Boltzmann equation in r2SCAN predicts that defect chalcopyrite zinc indium selenide has a fraction of the phonon thermal conductivity carried by interband tunneling at 300 K (r2SCAN BTE) of 1.00 %, a ratio of maximum to minimum directional lattice thermal conductivity at 300 K from the Boltzmann transport equation with the r2SCAN functional of 1.18, a lattice thermal conductivity along the least conductive direction at 300 K (BTE, r2SCAN) of 4.79 W/(m K), a r2SCAN Boltzmann-equation mean phonon linewidth relative to frequency at 300 K of 0.90 % and a directionally averaged lattice thermal conductivity κ_L at 300 K from the r2SCAN phonon BTE of 5.07 W/(m K). Boltzmann equation in r2SCAN predicts that MgZn2O3 (space group Imm2) has a fraction of the phonon thermal conductivity carried by interband tunneling at 300 K (r2SCAN BTE) of 0.42 %, a ratio of maximum to minimum directional lattice thermal conductivity at 300 K from the Boltzmann transport equation with the r2SCAN functional of 1.37, a lattice thermal conductivity along the least conductive direction at 300 K (BTE, r2SCAN) of 29.00 W/(m K), a r2SCAN Boltzmann-equation mean phonon linewidth relative to frequency at 300 K of 0.97 % and a κ_l,avg at T = 300 K (r²SCAN) of 33.7 W/(m K). Boltzmann equation in r2SCAN gives Ga4Sb2O9 (space group Pbam) a fraction of the phonon thermal conductivity carried by interband tunneling at 300 K (r2SCAN BTE) of 11.70 %, a ratio of maximum to minimum directional lattice thermal conductivity at 300 K from the Boltzmann transport equation with the r2SCAN functional of 1.35, a r2SCAN phonon thermal conductivity κ_ph in the direction of poorest heat conduction at 300 K of 3.59 W/(m K), a r2SCAN Boltzmann-equation mean phonon linewidth relative to frequency at 300 K of 3.47 % and a directionally averaged lattice thermal conductivity κ_L at 300 K from the r2SCAN phonon BTE of 4.29 W/(m K). Boltzmann equation in r2SCAN predicts that LuBiO3 (space group R3c) has a fraction of the phonon thermal conductivity carried by interband tunneling at 300 K (r2SCAN BTE) of 10.60 %, a ratio of maximum to minimum directional lattice thermal conductivity at 300 K from the Boltzmann transport equation with the r2SCAN functional of 1.01, a r2SCAN phonon thermal conductivity κ_ph in the direction of poorest heat conduction at 300 K of 3.47 W/(m K), a r2SCAN Boltzmann-equation mean phonon linewidth relative to frequency at 300 K of 4.10 % and a directionally averaged lattice thermal conductivity κ_L at 300 K from the r2SCAN phonon BTE of 3.48 W/(m K). Boltzmann equation in r2SCAN gives stannite CZSiS (space group I-42m) a fraction of the phonon thermal conductivity carried by interband tunneling at 300 K (r2SCAN BTE) of 2.00 %, a ratio of maximum to minimum directional lattice thermal conductivity at 300 K from the Boltzmann transport equation with the r2SCAN functional of 1.14, a lattice thermal conductivity along the least conductive direction at 300 K (BTE, r2SCAN) of 7.02 W/(m K), a r2SCAN Boltzmann-equation mean phonon linewidth relative to frequency at 300 K of 2.30 % and a κ_l,avg at T = 300 K (r²SCAN) of 7.7 W/(m K). Boltzmann equation in r2SCAN predicts that Mg2SnSiN4 (space group I-42m) has a fraction of the phonon thermal conductivity carried by interband tunneling at 300 K (r2SCAN BTE) of 0.31 %, a ratio of maximum to minimum directional lattice thermal conductivity at 300 K from the Boltzmann transport equation with the r2SCAN functional of 1.27, a lattice thermal conductivity along the least conductive direction at 300 K (BTE, r2SCAN) of 41.86 W/(m K), a r2SCAN average phonon linewidth-to-frequency ratio at 300 K of 0.3 % and a κ_l,avg at T = 300 K (r²SCAN) of 49.32 W/(m K). Boltzmann equation in r2SCAN predicts that ordered Mg0.5Zn0.5O (space group I-42d) has a fraction of the phonon thermal conductivity carried by interband tunneling at 300 K (r2SCAN BTE) of 1.00 %, a ratio of maximum to minimum directional lattice thermal conductivity at 300 K from the Boltzmann transport equation with the r2SCAN functional of 1.06, a lattice thermal conductivity along the least conductive direction at 300 K (BTE, r2SCAN) of 28.84 W/(m K), a r2SCAN Boltzmann-equation mean phonon linewidth relative to frequency at 300 K of 0.80 % and a κ_l,avg at T = 300 K (r²SCAN) of 29.4 W/(m K). Boltzmann equation in r2SCAN+rVV10 gives GeSbSe (space group C2/m) a fraction of the phonon thermal conductivity carried by interband tunneling at 300 K (r2SCAN BTE) of 1.00 %, a lattice thermal conductivity anisotropy κ_max/κ_min at 300 K (dispersion-corrected r2SCAN) of 4.7, a lattice thermal conductivity along the least conductive direction at 300 K (BTE, r2SCAN) of 1.23 W/(m K), a mean phonon Γ/ω (r2SCAN+vdW, 300 K) of 1.4 % and a directionally averaged lattice thermal conductivity κ_L at 300 K from the r2SCAN phonon BTE of 3.18 W/(m K). Boltzmann equation in r2SCAN gives NaGa3N3H (space group Cmc2_1) a fraction of the phonon thermal conductivity carried by interband tunneling at 300 K (r2SCAN BTE) of 1.83 %, a κ_ph anisotropy (most conductive over least conductive direction) at T = 300 K in r2SCAN of 10.5, a r2SCAN phonon thermal conductivity κ_ph in the direction of poorest heat conduction at 300 K of 1.95 W/(m K), a r2SCAN average phonon linewidth-to-frequency ratio at 300 K of 1.2 % and a directionally averaged lattice thermal conductivity κ_L at 300 K from the r2SCAN phonon BTE of 13.57 W/(m K). Boltzmann equation in r2SCAN predicts that BeTe (beryllium telluride) (space group P4_2/mnm) has a fraction of the phonon thermal conductivity carried by interband tunneling at 300 K (r2SCAN BTE) of 0.32 %, a ratio of maximum to minimum directional lattice thermal conductivity at 300 K from the Boltzmann transport equation with the r2SCAN functional of 1.75, a lattice thermal conductivity along the least conductive direction at 300 K (BTE, r2SCAN) of 21.20 W/(m K), a r2SCAN Boltzmann-equation mean phonon linewidth relative to frequency at 300 K of 0.52 % and a κ_l,avg at T = 300 K (r²SCAN) of 26.5 W/(m K). Boltzmann equation in r2SCAN gives Ga4SnSb2Se (space group I-42m) a fraction of the phonon thermal conductivity carried by interband tunneling at 300 K (r2SCAN BTE) of 0.92 %, a ratio of maximum to minimum directional lattice thermal conductivity at 300 K from the Boltzmann transport equation with the r2SCAN functional of 1.19, a lattice thermal conductivity along the least conductive direction at 300 K (BTE, r2SCAN) of 8.70 W/(m K), a r2SCAN Boltzmann-equation mean phonon linewidth relative to frequency at 300 K of 0.77 %, a directionally averaged lattice thermal conductivity κ_L at 300 K from the r2SCAN phonon BTE of 9.80 W/(m K) and a r²SCAN κ_l,avg at T = 300 K and grain size d = 20 nm of 2.32 W/(m K). Boltzmann equation in r2SCAN gives CdGaAsS (space group R3m) a fraction of the phonon thermal conductivity carried by interband tunneling at 300 K (r2SCAN BTE) of 0.44 %, a ratio of maximum to minimum directional lattice thermal conductivity at 300 K from the Boltzmann transport equation with the r2SCAN functional of 1.21, a lattice thermal conductivity along the least conductive direction at 300 K (BTE, r2SCAN) of 12.09 W/(m K), a r2SCAN Boltzmann-equation mean phonon linewidth relative to frequency at 300 K of 0.93 % and a κ_l,avg at T = 300 K (r²SCAN) of 13.77 W/(m K). Boltzmann equation in r2SCAN+rVV10 predicts that Sr5CrN5 (space group C2/m) has a fraction of the phonon thermal conductivity carried by interband tunneling at 300 K (r2SCAN BTE) of 4.97 %, a ratio of maximum to minimum directional lattice thermal conductivity at 300 K from the Boltzmann transport equation with the r2SCAN functional of 1.99, a lattice thermal conductivity along the least conductive direction at 300 K (BTE, r2SCAN) of 2.46 W/(m K), a r2SCAN Boltzmann-equation mean phonon linewidth relative to frequency at 300 K of 1.99 % and an average lattice thermal conductivity at 300 K (r2SCAN+rVV10) of 4.04 W/(m K). Boltzmann equation in r2SCAN gives Sr2GeO4 (strontium orthogermanate) (space group P2_1/c) a fraction of the phonon thermal conductivity carried by interband tunneling at 300 K (r2SCAN BTE) of 23.89 %, a κ_ph anisotropy (most conductive over least conductive direction) at T = 300 K in r2SCAN of 1.48, a r2SCAN phonon thermal conductivity κ_ph in the direction of poorest heat conduction at 300 K of 1.68 W/(m K), a r2SCAN average phonon linewidth-to-frequency ratio at 300 K of 3.4 % and a directionally averaged lattice thermal conductivity κ_L at 300 K from the r2SCAN phonon BTE of 2.00 W/(m K). Boltzmann equation in r2SCAN predicts that YAgO2 (space group P63/mmc) has a fraction of the phonon thermal conductivity carried by interband tunneling at 300 K (r2SCAN BTE) of 0.93 %, a ratio of maximum to minimum directional lattice thermal conductivity at 300 K from the Boltzmann transport equation with the r2SCAN functional of 1.78, a lattice thermal conductivity along the least conductive direction at 300 K (BTE, r2SCAN) of 14.86 W/(m K), a r2SCAN Boltzmann-equation mean phonon linewidth relative to frequency at 300 K of 1.52 % and a κ_l,avg at T = 300 K (r²SCAN) of 18.7 W/(m K). Boltzmann equation in r2SCAN predicts that Cs2LiBiO3 (space group Pnma) has a fraction of the phonon thermal conductivity carried by interband tunneling at 300 K (r2SCAN BTE) of 29.00 %, a ratio of maximum to minimum directional lattice thermal conductivity at 300 K from the Boltzmann transport equation with the r2SCAN functional of 3.31, a lattice thermal conductivity along the least conductive direction at 300 K (BTE, r2SCAN) of 0.33 W/(m K), a r2SCAN Boltzmann-equation mean phonon linewidth relative to frequency at 300 K of 7.50 % and a κ_l,avg at T = 300 K (r²SCAN) of 0.65 W/(m K).